First-principles data

With r²SCAN, we obtain for Sr2Ag7Al3 in P2/m, #10 a spectral width of the hyperbolic regime of 0.00 eV and an interband ε2 averaged over 800–2500 nm of 31.
With r2SCAN+D4, we obtain for the (11-20) surface of BaBePH in P3m1 (6.0 Å film) a surface electron affinity χ of 2.35 eV.
Calculations on amorphous Al0.59Hf0.26Si0.15ON0.47 with r2SCAN+rVV10 (remark: a learned potential made the glass; this method failed its lab check; its conductivities tend to be low) yield a kAF (T = 600 K) of 1.18 W m-1 K-1.
Calculations on Ba4P2O in Cmce, #64 with HSE06 + SOC yield an undoped Seebeck coefficient at 900 K in the density-of-states scattering model of -863 uV/K.
Calculations on Ca2YPt2 in P4/mbm, #127 with r²SCAN yield an average QTAIM charge of Ca of 1.33 e, an average QTAIM charge of Y of 1.03 e and an average QTAIM charge of Pt of -1.85 e.
With Boltzmann equation in r2SCAN+U, we obtain for CaCuPt2O6 in C2/m (remark: without scattering by spins) a ratio of maximum to minimum directional lattice thermal conductivity at room temperature from the Boltzmann transport equation with r2SCAN+U of 4.33, a minimum over directions of the lattice thermal conductivity κl at room temperature from Boltzmann transport using r2SCAN with a Hubbard U correction of 9.33 W m-1 K-1 and a κl,avg at room temperature from r²SCAN+U of 22.4 W m-1 K-1.
With r2SCAN+rVV10, we obtain for C12H8Ag3N3O7 in P-1 an E above hull of 361 meV atom⁻¹, a crystal binding energy relative to isolated atoms of 4.95 eV per atom and a ρ of 2.92 g/cm³.
Calculations on SrRhCoSnSi in Imm2, #44 with r²SCAN yield an average DOS within approximately ±0.2 eV of the Fermi level of 0.345 states/eV per atom.
With r2SCAN + SOC, we obtain for holes in Ba2BiSbO6 in Fm-3m, #225 a 600 K Seebeck coefficient when doped to 1e+18 carriers per cubic centimeter of 695 uV/K, a 600 K Seebeck coefficient when doped to 1e+19 carriers per cubic centimeter of 497 uV/K, a 600 K Seebeck coefficient when doped to 1e+20 carriers per cubic centimeter of 300 uV/K and a 600 K Seebeck coefficient when doped to 1e+21 carriers per cubic centimeter of 109 uV/K.
With r²SCAN, we obtain for TaRhCu4 in F-43m, #216 an average DOS within approximately ±0.2 eV of the Fermi level of 0.287 states/eV per atom, a Hill-averaged shear modulus GH of 88.37 GPa, a Hill-averaged Young's modulus of 233.4 GPa, a stiffness matrix element C11 of 354.6 GPa, a stiffness matrix element C12 of 147.6 GPa and a stiffness matrix element C44 of 79.50 GPa.
Calculations on electrons in PbSnTe2 in P4/mmm with r2SCAN + SOC (remark: The undoped crystal's own electrons and holes change the coefficient by 10 μV/K or more up to 10¹⁹ per cm³ at 300 K, up to 10¹⁹ at 600 K and up to 10²⁰ at 900 K, and the second set's often at heavier doping and lower temperature too. Those values, of which some even have their sign reversed, hang on the gap, and on giving electrons and holes the same relaxation time. r2SCAN usually makes a gap too narrow. HSE06 gives these bands a gap of 0.04 eV) yield a maximum PF/τ at room temperature of 13 ×10¹⁰ W/(m K² s), a maximum PF/τ at 600 K of 54 ×10¹⁰ W/(m K² s) and a maximum PF/τ at 900 K of 110 ×10¹⁰ W/(m K² s).
With r2SCAN+rVV10, we obtain for cubic SrPd2(100)/t-HfO2(001) (remark: this method failed a lab check: work of separation) a work of separation W_sep of 1.24 J/m².
With r2SCAN+rVV10, we obtain for a Tb5Ag2Sb(351) slab in Fmmm, #69 a surface energy σ of 1.13 J/m².
With r²SCAN, we obtain for Sr3Ca4Mg in P4/mmm, #123 a shear modulus of 8.8 GPa, a modulus of elasticity of 22.5 GPa, a Poisson's ratio of 0.27, a ρ of 2.06 g/cm³, an incompressibility K of 16.3 GPa and a universal elastic anisotropy index of 1.1.
With r2SCAN+U+rVV10, we obtain for CsAgV2Cl8 in P-3 a principal EFG component Vzz at the V site of -0.112 ×10²¹ V/m², a V-site field-gradient asymmetry parameter of 0.00, a magnitude of the V quadrupole coupling constant of 0.141 MHz and a highest V NQR frequency of 0.030 MHz.
With r²SCAN, we obtain for CaLaAg2 in Fm-3m, #225 a plasma frequency ωp of 4.37 eV, an RMS Fermi velocity of 4.92 ×10⁵ m/s and a figure of merit ρ0λ of 13.6 ×10⁻¹⁶ Ω m².
Calculations on the neutral point defect v(Te) in Ba2Cu2P2Te2O13 in C2/c, #15 (tellurium chemical potential at its upper limit) with r²SCAN yield a defect formation enthalpy ΔHf of 5.04 eV.
With r2SCAN+U+rVV10, we obtain for a C8H16CoO12(001) slab in P-1, #2 (H termination above H and O) a mean tensile surface stress (τ11 + τ22)/2 of 0.0 N/m.
Calculations on CeIr2Si in I41/amd, #141 with r²SCAN yield a mean Bader atomic volume of cerium of 18.7 Å³, a mean Bader atomic volume of iridium of 22.7 Å³ and a mean Bader atomic volume of silicon of 9.4 Å³.
With r2SCAN+rVV10, we obtain for Sb4Te2S in R-3m a ΔEf of -0.12 eV per atom.
With r²SCAN, we obtain for an iron trigallide(112) slab in P42/mnm, #136 (NM calculation) a surface energy σ of 1.57 J/m².
Calculations on DyCoC2 in Amm2, #38 with r²SCAN yield a plasma frequency along the a axis of 2.4 eV, a plasma frequency along the b axis of 2.0 eV and a c-axis plasma frequency of 2.1 eV.
With r²SCAN, we obtain for rubidium fluorosulfite in P21/m, #11 a maximum phonon frequency of 1232 cm^-1, a highest longitudinal-optic mode frequency at the Brillouin zone centre of 1232 cm^-1, a phonon band centre of 326 cm^-1, a Debye temperature θD from the average phonon frequency of 625 K, a largest phonon DOS gap of 497 cm^-1 and a zero-point energy of 60.5 meV atom⁻¹.
Calculations on Sc3WC3 in Cmcm, #63 with r²SCAN yield a real part of the dielectric function at 633 nm of 6.2 and an imaginary part of the relative permittivity at 633 nm of 13.
With r2SCAN+rVV10, we obtain for face-centered cubic Au(111)/hexagonal InGaO3(0001) (remark: this method failed a lab check: work of separation) a work of separation W_sep of 0.62 J/m².
With AMSET without the carriers' screening of phonons (r2SCAN's bands fitted to HSE06's, with spin-orbit coupling), we obtain for ZnGaAlO4 in Imma a fraction of electron scattering due to polar phonons in the pure crystal at 600 K of 98 %, a ratio of the maximum n-type power factor along the best axis to the worst-axis power factor at the same carrier concentration (AMSET, 600 K) of 1.0, an AMSET power factor at 600 K and optimal electron doping along the most favourable axis of 1.9 μW/(cm K²), a σ (AMSET, ne = 10¹⁹ cm⁻³, T = 600 K) of 41 S/cm and an electron drift mobility μ computed using AMSET at a carrier density of 10¹⁹ cm⁻³ and 600 K of 26 cm²/Vs.
With r²SCAN, we obtain for MoCoB in Pnma, #62 a relative increase in electrical resistivity with temperature at room temperature of 0.43 % per K, a specific electrical resistance at 77 K of 3.2 micro-ohm cm, a ρ_wire (8 nm, 300 K, best of three axes) of 56 micro-ohm cm, a 300 K current-weighted mean free path of conduction electrons of 9.5 nm, a Drude momentum relaxation time at room temperature of 33 fs and an electronic thermal conductivity LσT at room temperature (Wiedemann–Franz) of 18 W m-1 K-1.
Calculations on MgMn2(PO4)2F2 in P-1, #2 with r2SCAN+U yield an elastic stiffness constant C24 of 8.9 GPa, an elastic stiffness constant C25 of -11.9 GPa, an elastic stiffness constant C26 of -18.4 GPa, an elastic stiffness constant C34 of -8.7 GPa, an elastic stiffness constant C35 of -5.3 GPa and an elastic stiffness constant C36 of -1.4 GPa.
Calculations on monolayer α-In2Se3 (octahedral In down) in contact with Mo(110) with r2SCAN+rVV10 with HSE06 band edges (remark: the sheet didn't stay whole; this method failed a lab check: a barrier's change between two contacts, against spectra) yield an n-type Schottky barrier of 0.168 eV and a p-type Schottky barrier of 1.37 eV.
Calculations on CuSc2SbO6 in R3, #146 with r²SCAN yield a CBM effective mass of 0.61 mₑ.
With MACE-MPA-0 (machine-learned potential), we obtain for TaNi7 in P-6m2 a frequency of the lowest Γ-point optical mode (negative values denote imaginary frequencies) of 92.89 cm^-1.
Calculations on Li4SnIrO6 in C2, #5 with r2SCAN shifted to the HSE06 gap yield a calculated offset of the absorption onset above the band gap of 0.01 eV, an E_onset (direct absorption, α = 10/μm) of 1.77 eV and a limiting efficiency of a 0.5-micrometre-thick solar cell based on the direct absorption spectrum of 21.8 %.